{"formula": "cubic HfMnCuRh", "sg": "F-43m, no. 216", "xc": "vdW-DF-cx+SOC", "remark": "another spin order may be lower", "net moment [μB/formula unit]": 4.07}
{"formula": "ThCr2Si2-type LaIr2Si2", "xc": "DFT (PBEsol)", "total magnetic moment [μB/formula unit]": 0.00}
{"formula": "rhombohedral Eu2SeTe", "sg": "R-3m, no. 166", "xc": "DFT (PBEsol)", "remark": "another spin order may be lower", "magnetic moment per formula unit [μB]": 13.97}
{"formula": "tetragonal NbNiSi2", "sg": "P4/nmm, no. 129", "xc": "HSE06 hybrid DFT", "remark": "other calculations of this phase find no net moment", "net magnetic moment [μB per formula unit]": 0.74}
{"formula": "orthorhombic MnCoPdNi", "sg": "Pmm2, no. 25", "xc": "DFT (PBE)", "remark": "another spin order may be lower", "total magnetic moment per formula unit [μB]": 6.20}
{"formula": "tetragonal Zn2GaPN4", "sg": "I-42m, no. 121", "xc": "r2SCAN meta-GGA", "total magnetic moment per formula unit [μB]": 0.00}
{"formula": "tetragonal scandium monocarbide (ScC)", "sg": "I4/mmm, no. 139", "xc": "r2SCAN meta-GGA", "total spin moment [μB per formula unit]": 0.00}
{"formula": "ScFeInAl4", "sg": "P4/mmm", "xc": "r2SCAN meta-GGA", "net magnetic moment [μB per formula unit]": 0.00}
{"formula": "wurtzite cobalt(II) oxide", "sg": "P6_3mc, no. 186", "xc": "r2SCAN+U", "magnetic moment [μB per formula unit]": 0.00}
{"formula": "tetragonal Ni6SiAs", "sg": "P4/mmm, no. 123", "xc": "r2SCAN meta-GGA", "magnetic moment per formula unit [μB]": 0.00}
{"formula": "Mg3Pt8Te11", "sg": "P-3", "xc": "r2SCAN meta-GGA", "magnetic moment per formula unit [μB]": 0.00}
{"formula": "tetragonal Nb4RhP", "sg": "P4/mcc, no. 124", "xc": "r2SCAN meta-GGA", "total magnetization [μB per formula unit]": 0.00}